Simulation summary

At the MACE-MPA-0 (machine-learned potential) level, GeTi2O6 (C2) shows a volume of the conventional unit cell of 327.3 Å³ and a number of atoms in the cell of 18.
According to r2SCAN meta-GGA, AlZn2F7 (I4/mmm) has a unit cell volume of 838.4 Å³, a number of formula units Z of 4 and a volume per atom of 20.96 Å³.
At the r²SCAN+U level, MoNpCd2O8 (Cmmm) shows a unit cell volume (24 atoms) of 320.2 Å³.
At the DFT (PBEsol) level, InCa2 (Cmcm) shows a volume of the unit cell (Z = 4) of 378.6 Å³ and a volume per atom of 31.55 Å³.
According to PET-OMat-S (machine-learned potential), ordered In0.875Al0.125Sb (Amm2) has a cell volume (32 atoms) of 1142 Å³.
At the DFT-LDA level, CsAsCl6 (F-43m) shows a volume of the unit cell of 861.6 Å³, a number of formula units Z of 4 and a volume per atom of 26.92 Å³.
According to r2SCAN meta-GGA, Ga2Ag2SeS3 (C2) has a unit cell volume of 356.6 Å³, a number of formula units Z of 2 and a volume per atom of 22.29 Å³.
According to SevenNet-0 (machine-learned potential), Mg2Sr3BaSi4O14 (Cm) has a unit cell volume of 702.4 Å³ and a number of formula units Z of 2.
According to DFT (PBE), WMoRu6 (P-6m2) has a cell volume of 114.2 Å³, a number of atoms in the cell of 8 and a volume per atom of 14.27 Å³.
At the HSE06 hybrid DFT level, AuCuSc2Te4 (I-42m) shows a unit-cell volume of 511.0 Å³ and a number of atoms in the cell of 16.
According to r²SCAN+D3(BJ)-ATM, Rh2Sn3 (P63/mmc) has a unit cell volume (Z = 2) of 202.1 Å³ and a volume per atom of 20.21 Å³.
At the r2SCAN meta-GGA level, SrO2 (Cmcm) shows a unit cell volume of 208.5 Å³ and a number of formula units Z of 4.